Simulation summary

## ScRu2In (space group P4/mmm, No. 123)
r²SCAN results
DOS at E_F: 0.84 per eV per atom